Calculated properties

PET-OMAD-S (machine-learned potential) gives Al₄CdSb₄Te (R3m, rhombohedral) a lowest optical phonon at the zone centre (negative if imaginary) of 30.29 cm⁻¹.
r2SCAN predicts that SnGaBiO₅ (C2/c, monoclinic) has a formation energy of -1.71 eV/atom.
r²SCAN+rVV10 predicts that CdRb₄Cl₆ (R3̄c, rhombohedral) has a rms displacement along one axis at 298 K (Rb) of 0.160 Å, a rms displacement along one axis at 298 K (Cd) of 0.126 Å and a rms displacement along one axis at 298 K (Cl) of 0.148 Å.
r2SCAN predicts that Ni₆Sc₂C (P4/mmm, tetragonal) has an interband ε2 (0.5 eV) of 21, an interband ε2 (0.75 eV) of 23, an interband ε2 (1 eV) of 32, an interband ε2 (1.25 eV) of 37, an interband ε2 (1.5 eV) of 37 and an interband ε2 (2 eV) of 23.
RPBE predicts that Ru₆Ta₆AsTe₂₃ (100) (Cm, monoclinic) has an adsorption energy of CO by RPBE of -0.01 eV.
r2SCAN gives ScIn(BO3)2 (R-3) (remark: without LO-TO splitting) a highest zone-center phonon of 1237 cm-1.
r²SCAN+rVV10 predicts that Tl₁₂O₅Se (C2/m, monoclinic) has a mean Bader charge (Tl) of 0.56 e, a mean Bader charge (O) of -1.18 e and a mean Bader charge (Se) of -0.83 e.
r²SCAN+rVV10 predicts that AsTe2 (Pnma) has an interband ε2 (3 eV) of 17 and an interband ε2 (5 eV) of 4.9.
r²SCAN+U predicts that NiY₂B₄O₁₀ (P2₁/c, monoclinic) (300 K) has a lattice thermal conductivity of 12 W/(m K), an isotopically pure lattice thermal conductivity of 12 W/(m K), a lattice thermal conductivity in 100 nm grains of 6.8 W/(m K), a lattice thermal diffusivity of 4.5 mm²/s, an isochoric heat capacity of 2.70 MJ/(m³ K) and a heat capacity weighted anharmonic linewidth percent of frequency of 0.92.
r2SCAN predicts that Co₄TbB (P6/mmm, hexagonal) has a formation energy of -0.22 eV/atom.
r2SCAN predicts that TlNaO₂ (R3̄m, rhombohedral) has an electron Frohlich coupling of 1.10, an electron polaron binding of 63 meV, an electron polaron mass of 0.32 m_e, a hole Frohlich coupling of 3.29, a hole polaron binding of 193 meV and a hole polaron mass of 5.9 m_e.
r2SCAN predicts that Ir₂RhNi (I4̄m2, tetragonal) has a magnetisation of 0.26 T and a spin polarisation at Fermi level of -12 %.
r2SCAN gives Y2BiFeO7 (Imma) a Neel temperature of 192 K, a mean field temperature of 371 K, a Curie Weiss temperature of -340 K, a magnon bandwidth of 42 meV, a fastest magnon speed of 21 km/s and a slowest magnon speed of 9.6 km/s.
SevenNet-l3i5 (machine-learned potential) gives Ti2FeIr2PdAl2 (P-4m2) (-2% biaxial strain in the (001) plane) an energy relative to the unstrained cell of 1.818 meV/atom and a mean in-plane stress, positive in tension of -0.825 GPa.
HSE06 gives AuKAsS₃ (C2/m, monoclinic) a calculated least direct gap of 2.14 eV, a calculated band gap with spin-orbit coupling of 1.77 eV and a calculated least direct gap with spin-orbit coupling of 2.09 eV.
r2SCAN predicts that NiTi2Te4 (C2/m) has a bulk modulus of 47 GPa.
PET-MAD-S 1.6 (machine-learned potential) gives ordered Al₀.₅In₀.₅Zr₂C (P6̄m2, hexagonal) a volume of 17.9 Å³/atom.
r2SCAN predicts that the (101) surface of SrZnO2 (Pnma) (ending in Zn over Sr and O, from the bulk band edges) has a surface electron affinity of 1.65 eV.
r²SCAN+U predicts that Sr2YUO6 (P21/c) has a mean Bader charge (Sr) of 1.61 e, a mean Bader charge (Y) of 2.22 e, a mean Bader charge (U) of 2.77 e and a mean Bader charge (O) of -1.37 e.
r²SCAN+rVV10 shifted to the HSE06 gap gives C10H5Cl2NO2 (P-1) an onset of direct absorption at 1 per μm of 3.77 eV, a calculated onset above band gap of 0.07 eV, an onset of direct absorption at 10 per μm of 3.83 eV, a direct absorption at 589 nm of 0.00 per μm and an efficiency of an ideal solar cell 0.5 μm thick by direct absorption of 0.4 %.
r²SCAN+rVV10 gives a CdTe(110)/orthorhombic BaTiO₃(010) junction a work of separation of 0.40 J/m², a shortest distance across of 2.20 Å and an interface dipole of 0.48 eV.
r2SCAN gives ReTlNaF₆ (P3̄1c, trigonal) a formation energy of -2.45 eV/atom.
r²SCAN+rVV10 predicts that a CoSi(100)/SrZn₂As₂(0001) junction (remark: this method failed a lab check: work of separation) has a work of separation of 1.57 J/m².
r²SCAN+rVV10 predicts that C₁₈H₁₀S₂ (P2₁/c, monoclinic) has an electron density of states mass of 6.6 m_e, an effective density of conduction states at 300 K of 4.2e+20 per cm³, a distance to the next conduction band of 0.00 eV, a hole mass of 1.2 m_e, a hole density of states mass of 1.3 m_e and an effective density of valence states at 300 K of 3.8e+19 per cm³.